Simulation summary

Within r2SCAN+U, molybdenum(III) fluoride [R-3c] is found to have a ΔHf of -2.79 eV/atom.
Within optB88-vdW, Ni2CaGe2 [I4/mmm] (remark: doubtful: it includes the strain energy of another functional's geometry) is found to have a ΔHf of -0.54 eV/atom.
Within r2SCAN+U, trititanium pentaoxide [P-1] is found to have a ΔHf of -3.23 eV/atom. Experimentally, Ti3O5 (C2/m) has a formation enthalpy of -588 kcal/mol (298 K).
Pb2B5O9Br [Pnn2] was studied in r²SCAN, where its ΔHf equals -2.29 eV/atom.
Within r²SCAN, CdLiSb [P63mc] is found to have a ΔHf of -0.43 eV/atom.
Within r²SCAN, SrBa2 [Cm] is found to have a ΔHf of -0.05 eV/atom.
NaNd2Ir3O11 [Pn-3] was studied in r²SCAN, where its ΔHf equals -1.76 eV/atom.
GaIn4BP6 [C222] was studied in PET-OMat-S (machine-learned potential), where its ΔHf equals -0.15 eV/atom.